Computed values

crystal, symmetry, method, result
Tl2ReI4Cl2, "C2/m, #12", r²SCAN+rVV10, Re-site μ_spin magnitude (incl. SOC) 1.69 μB
CaBi2GaO6, "R3, #146", DFT (r2SCAN), O-site μ_spin magnitude (incl. SOC) 0.13 μB; total spin moment (SOC included) 1.00 μB per formula unit
CsK2PuO5, Immm, DFT (r2SCAN), Pu-site μ_spin magnitude (incl. SOC) 1.02 μB
Na2Cu2NpSe4, "C2/m, #12", DFT (r2SCAN), Np-site μ_spin magnitude (incl. SOC) 2.93 μB
Ag2MnPuO6, P-1, r²SCAN+U, Mn-site μ_spin magnitude (incl. SOC) 3.26 μB; Pu-site μ_spin magnitude (incl. SOC) 1.56 μB; O-site μ_spin magnitude (incl. SOC) 0.12 μB; total spin moment (SOC included) 4.94 μB per formula unit
Cs2La10Co2I17, "C2/m, #12", r²SCAN+rVV10, Co-site μ_spin magnitude (incl. SOC) 0.26 μB
K3CeBi2Te6, "C2/m, #12", r²SCAN+rVV10, Ce-site μ_spin magnitude (incl. SOC) 1.04 μB; total spin moment (SOC included) 0.99 μB per formula unit
MnVSb2O8, Cmmm, r²SCAN+U, Mn-site μ_spin magnitude (incl. SOC) 3.39 μB; V-site μ_spin magnitude (incl. SOC) 1.52 μB
Ba2AlWO6, "I4/mmm, #139", r²SCAN+U, W-site μ_spin magnitude (incl. SOC) 0.40 μB
NaPtUS3, "Cmcm, #63", DFT (r2SCAN), U-site μ_spin magnitude (incl. SOC) 1.30 μB
Rb3Sr2USe6, "C2/m, #12", r²SCAN+rVV10, U-site μ_spin magnitude (incl. SOC) 1.22 μB
Pb4EuSb3O13, "Cm, #8", DFT (r2SCAN), Eu-site μ_spin magnitude (incl. SOC) 5.90 μB; total spin moment (SOC included) 5.98 μB per formula unit
Th2Co17, "R-3m, #166", DFT (r2SCAN), Th-site μ_spin magnitude (incl. SOC) 0.36 μB; total spin moment (SOC included) 26.54 μB per formula unit
EuMnSbF, "P4/nmm, #129", DFT (r2SCAN), Eu-site μ_spin magnitude (incl. SOC) 6.69 μB; Mn-site μ_spin magnitude (incl. SOC) 4.06 μB
CsHgPuS3, Cmcm, r²SCAN+rVV10, Pu-site μ_spin magnitude (incl. SOC) 4.60 μB; total spin moment (SOC included) 4.86 μB per formula unit
Tl4Bi3MnS8, "R-3m, #166", r²SCAN+rVV10, Mn-site μ_spin magnitude (incl. SOC) 4.27 μB; total spin moment (SOC included) 4.40 μB per formula unit
V5W2Fe, I4/mmm, DFT (r2SCAN), Fe-site μ_spin magnitude (incl. SOC) 2.06 μB
RaCe2S3, "P-3m1, #164", r²SCAN+rVV10, Ce-site μ_spin magnitude (incl. SOC) 1.02 μB
Pu3O5N, "C2/c, #15", r²SCAN+U, N-site μ_spin magnitude (incl. SOC) 0.42 μB; total spin moment (SOC included) 10.59 μB per formula unit
FeNiAu2, "P4mm, #99", DFT (r2SCAN), Fe-site μ_spin magnitude (incl. SOC) 3.19 μB; Ni-site μ_spin magnitude (incl. SOC) 0.75 μB; total spin moment (SOC included) 3.87 μB per formula unit
AcFePuO6, "P312, #149", r²SCAN+U, Fe-site μ_spin magnitude (incl. SOC) 3.98 μB; Pu-site μ_spin magnitude (incl. SOC) 1.99 μB; total spin moment (SOC included) 6.91 μB per formula unit
Tl2SrUSe4, "P2/m, #10", r²SCAN+rVV10, U-site μ_spin magnitude (incl. SOC) 1.89 μB
YAm2TaO6, "P21/c, #14", DFT (r2SCAN), Am-site μ_spin magnitude (incl. SOC) 5.90 μB
Rb2PaI5Br, "I4mm, #107", r²SCAN+rVV10, Pa-site μ_spin magnitude (incl. SOC) 0.90 μB